Computed values

* MnGeSe3 (R-3), at 300 K: r2SCAN+rVV10 median speed (heat carriers along the best direction) 1.8 km/s, median lifetime (heat carriers along the best direction) 15 ps
* orthorhombic GeS₂, at a temperature of 300 K: r2SCAN+rVV10 median speed (heat carriers along the best direction) 1.3 km/s, median lifetime (heat carriers along the best direction) 5.0 ps
* PdSeO₃ (#62), at a temperature of 600 K: r2SCAN meta-GGA median speed (heat carriers along the best direction) 2.2 km/s, median lifetime (heat carriers along the best direction) 5.3 ps
* AlSe (P-6m2), at 300 K: r2SCAN+rVV10 median speed (heat carriers along the best direction) 2.1 km/s, median lifetime (heat carriers along the best direction) 37 ps
* SbP₅ (#8), at a temperature of 300 K: r2SCAN+rVV10 median speed (heat carriers along the worst direction) 0.74 km/s, median lifetime (heat carriers along the worst direction) 7.4 ps
* BaP₃ (#12), at a temperature of 600 K: r2SCAN meta-GGA median speed (heat carriers along the best direction) 2.0 km/s, median lifetime (heat carriers along the best direction) 5.2 ps
* Ba₂OTe (#129), at a temperature of 600 K: r2SCAN+rVV10 median speed (heat carriers along the best direction) 1.4 km/s, median lifetime (heat carriers along the best direction) 4.1 ps
* YPS₄ (#2), at a temperature of 600 K: r2SCAN+rVV10 median speed (heat carriers along the best direction) 2.0 km/s, median lifetime (heat carriers along the best direction) 5.3 ps
* Hf₃Te₂ (#139), at a temperature of 300 K: r2SCAN+rVV10 median speed (heat carriers along the worst direction) 1.1 km/s, median lifetime (heat carriers along the worst direction) 230 ps
* ZrGeTeSe₃ (#36), at a temperature of 600 K: r2SCAN+rVV10 median speed (heat carriers along the best direction) 1.7 km/s, median lifetime (heat carriers along the best direction) 9.9 ps
* Ni₃Rb₂S₄ (#69), at a temperature of 300 K: r2SCAN meta-GGA median speed (heat carriers along the best direction) 1.8 km/s, median lifetime (heat carriers along the best direction) 6.4 ps
* Rb2SnAs2 (Ibam), at 300 K: r2SCAN+rVV10 median speed (heat carriers along the worst direction) 0.98 km/s, median lifetime (heat carriers along the worst direction) 5.7 ps
* Sm₄O₄Se₃ (#38), at a temperature of 600 K: r2SCAN meta-GGA median speed (heat carriers along the worst direction) 1.8 km/s, median lifetime (heat carriers along the worst direction) 13 ps
* VCuK₂S₄ (#70), at a temperature of 300 K: r2SCAN+rVV10 median speed (heat carriers along the best direction) 2.1 km/s, median lifetime (heat carriers along the best direction) 2.5 ps
* SrAu2P4 (Fddd), at 600 K: r2SCAN meta-GGA median speed (heat carriers along the best direction) 1.5 km/s, median lifetime (heat carriers along the best direction) 1.9 ps
* Al₃AsTe₃ (#8), at a temperature of 600 K: r2SCAN+rVV10 median speed (heat carriers along the best direction) 1.4 km/s, median lifetime (heat carriers along the best direction) 10 ps
* Ti2O(PO4)2 (P-1), at 300 K: r2SCAN meta-GGA median speed (heat carriers) 2.8 km/s
* Nb₂Li₂SeS₃ (#156), at a temperature of 300 K: r2SCAN meta-GGA median speed (heat carriers along the worst direction) 2.5 km/s, median lifetime (heat carriers along the worst direction) 17 ps